Computed values

We ran a learned potential on amorphous Al0.63Si0.37OxNy (N/(N+O) = 0.2) and found that its density is 2.801 g/cm3, its atomic density (N) is 83.276 atoms/nm³ and its mean coordination number (CN) of cations is 4.215.

When Pa2SnN2 in I4/mmm is calculated with DFT-r2SCAN, the density is 10.53 g/cm3, the energy relative to the most stable decomposition products is -86 meV atom⁻¹, the crystal binding energy relative to isolated atoms is 6.67 eV/atom and the electronic density of states at the Fermi level N(EF) is 0.234 per eV per atom.